First-principles data

Calculations on CsAg3Se2 (P-3m1, no. 164) with PET-MAD-S 1.6 (machine-learned potential) (remark: doubtful: it relaxed to a cell whose proportions differ from the given one's by over 8%) yield a lowest optical phonon at the zone centre (negative if imaginary) of 47.01 cm⁻¹.
With DFT-PBEsol, we obtain for K4InI3Br2 (C2/m, no. 12) (ε_[010] = +1%, uniaxial) a lowest optical phonon at the zone centre (negative if imaginary) of 19.28 cm⁻¹, a mean electronic relative permittivity of 3.519 and a long-wavelength refractive index (mean over directions) of 1.876.
Calculations on Ag2CuAl3 (Cmmm, no. 65) with DFT-PBEsol yield a lowest optical phonon at the zone centre (negative if imaginary) of 75.59 cm⁻¹.
Calculations on Sc3AgGa2 (P4/mmm, no. 123) with PET-OMat-S (machine-learned potential) (remark: doubtful: it relaxed to a cell whose proportions differ from the given one's by over 8%) yield a lowest optical phonon at the zone centre (negative if imaginary) of 83.75 cm⁻¹.
Calculations on Zn2GeO4 (Cmmm) with DFT-HSE06 yield a lowest optical phonon at the zone centre (negative if imaginary) of 86.76 cm⁻¹.
Calculations on Zr5Li (P4/mmm, no. 123) with DFT-r2SCAN yield a lowest optical phonon at the zone centre (negative if imaginary) of 55.30 cm⁻¹.
Calculations on VNi7 (Fm-3m) with DFT-PBEsol yield a lowest optical phonon at the zone centre (negative if imaginary) of 113.0 cm⁻¹.
Calculations on CsKRb2Ag4Te4 (I4mm, no. 107) with MACE-MPA-0 (machine-learned potential) yield a lowest optical phonon at the zone centre (negative if imaginary) of 32.80 cm⁻¹.
Calculations on CoCr2SnO6 (R3, no. 146) with DFT-PBEsol yield a lowest optical phonon at the zone centre (negative if imaginary) of 163.9 cm⁻¹.
With r²SCAN+D3(BJ), we obtain for Bi2Sb2SSeTe4 (Cm, no. 8) a lowest optical phonon at the zone centre (negative if imaginary) of 34.31 cm⁻¹.
With PET-OMat-S+D3(BJ) (machine-learned potential), we obtain for ordered GaTe0.75Se0.25 (P3m1, no. 156) (at 3 GPa) a lowest optical phonon at the zone centre (negative if imaginary) of 28.17 cm⁻¹.
With PET-OMAD-S (machine-learned potential), we obtain for Ga4Al2As3Bi3 (P3m1, no. 156) a lowest optical phonon at the zone centre (negative if imaginary) of 22.35 cm⁻¹.